Task: estimate the r2SCAN result for CuGaRhS₄ [P4₁22, #91].
Answer: mean atoms-in-molecules (AIM) basin volume for Cu 13.7 Å^3, mean atoms-in-molecules (AIM) basin volume for Ga 10.2 Å^3, mean atoms-in-molecules (AIM) basin volume for Rh 13.6 Å^3 and mean atoms-in-molecules (AIM) basin volume for S 21.0 Å^3

Task: estimate the r2SCAN result for TaMn12 [Fmm2].
Answer: mean atoms-in-molecules (AIM) basin volume for Ta 18.4 Å^3 and mean atoms-in-molecules (AIM) basin volume for Mn 13.4 Å^3

Q: What does r2SCAN give for RbTlPbF₆ [P312, #149]?
A: The mean atoms-in-molecules (AIM) basin volume for Rb is 28.3 Å^3, the mean atoms-in-molecules (AIM) basin volume for Tl is 15.6 Å^3, the mean atoms-in-molecules (AIM) basin volume for Pb is 23.4 Å^3 and the mean atoms-in-molecules (AIM) basin volume for F is 18.6 Å^3.

Task: estimate the r2SCAN result for VFeCo₄Ga₂ [R-3m, #166].
Answer: mean atoms-in-molecules (AIM) basin volume for V 9.5 Å^3, mean atoms-in-molecules (AIM) basin volume for Fe 10.8 Å^3, mean atoms-in-molecules (AIM) basin volume for Co 12.2 Å^3 and mean atoms-in-molecules (AIM) basin volume for Ga 12.0 Å^3

Task: estimate the r2SCAN+rVV10 result for BaSbSe2F [P4/nmm].
Answer: mean atoms-in-molecules (AIM) basin volume for Ba 23.9 Å^3, mean atoms-in-molecules (AIM) basin volume for Sb 24.6 Å^3, mean atoms-in-molecules (AIM) basin volume for Se 33.2 Å^3 and mean atoms-in-molecules (AIM) basin volume for F 14.3 Å^3

Q: What does r2SCAN give for HfIrPtCu [Pmmm, #47]?
A: The mean atoms-in-molecules (AIM) basin volume for Hf is 11.4 Å^3, the mean atoms-in-molecules (AIM) basin volume for Ir is 18.8 Å^3, the mean atoms-in-molecules (AIM) basin volume for Pt is 18.8 Å^3 and the mean atoms-in-molecules (AIM) basin volume for Cu is 11.3 Å^3.

Task: estimate the r2SCAN result for Ca₄Al₂Si₂O₁₁ [C2, #5].
Answer: mean atoms-in-molecules (AIM) basin volume for Ca 11.3 Å^3, mean atoms-in-molecules (AIM) basin volume for Al 3.1 Å^3, mean atoms-in-molecules (AIM) basin volume for Si 2.7 Å^3 and mean atoms-in-molecules (AIM) basin volume for O 13.5 Å^3

Q: What does r2SCAN give for beta-LaS₂?
A: The mean atoms-in-molecules (AIM) basin volume for La is 20.2 Å^3 and the mean atoms-in-molecules (AIM) basin volume for S is 24.9 Å^3.

Task: estimate the r2SCAN+U result for La₇Mo₇O₃₀ [R-3, #148].
Answer: mean atoms-in-molecules (AIM) basin volume for La 17.5 Å^3, mean atoms-in-molecules (AIM) basin volume for Mo 9.2 Å^3 and mean atoms-in-molecules (AIM) basin volume for O 13.1 Å^3

Q: What does r2SCAN give for SmCoSb₃ [Pbcm, #57]?
A: The mean atoms-in-molecules (AIM) basin volume for Sm is 19.5 Å^3, the mean atoms-in-molecules (AIM) basin volume for Co is 13.4 Å^3 and the mean atoms-in-molecules (AIM) basin volume for Sb is 27.8 Å^3.

Q: What does r2SCAN give for Ba5MgGa2 [I4/mcm]?
A: The mean atoms-in-molecules (AIM) basin volume for Ba is 39.6 Å^3, the mean atoms-in-molecules (AIM) basin volume for Mg is 70.8 Å^3 and the mean atoms-in-molecules (AIM) basin volume for Ga is 43.4 Å^3.

Task: estimate the r2SCAN result for Zr₆Cu₅Al [Immm, #71].
Answer: mean atoms-in-molecules (AIM) basin volume for Zr 16.1 Å^3, mean atoms-in-molecules (AIM) basin volume for Cu 19.1 Å^3 and mean atoms-in-molecules (AIM) basin volume for Al 20.5 Å^3

Task: estimate the r2SCAN result for LiTeF₅ [Cc, #9].
Answer: mean atoms-in-molecules (AIM) basin volume for Li 3.1 Å^3, mean atoms-in-molecules (AIM) basin volume for Te 16.8 Å^3 and mean atoms-in-molecules (AIM) basin volume for F 16.7 Å^3

Q: What does r2SCAN+rVV10 give for Ra₂CuO₂Br [R-3m, #166]?
A: The mean atoms-in-molecules (AIM) basin volume for Ra is 31.9 Å^3, the mean atoms-in-molecules (AIM) basin volume for Cu is 26.1 Å^3, the mean atoms-in-molecules (AIM) basin volume for O is 17.9 Å^3 and the mean atoms-in-molecules (AIM) basin volume for Br is 41.2 Å^3.

Q: What does r2SCAN+rVV10 give for C₁₃H₁₄O₃S [P-1, #2]?
A: The mean atoms-in-molecules (AIM) basin volume for C is 9.4 Å^3, the mean atoms-in-molecules (AIM) basin volume for H is 6.1 Å^3, the mean atoms-in-molecules (AIM) basin volume for O is 16.2 Å^3 and the mean atoms-in-molecules (AIM) basin volume for S is 26.4 Å^3.

Task: estimate the r2SCAN+rVV10 result for RbTlHg₂Se₄ [I222, #23].
Answer: mean atoms-in-molecules (AIM) basin volume for Rb 28.2 Å^3, mean atoms-in-molecules (AIM) basin volume for Tl 24.9 Å^3, mean atoms-in-molecules (AIM) basin volume for Hg 27.5 Å^3 and mean atoms-in-molecules (AIM) basin volume for Se 35.1 Å^3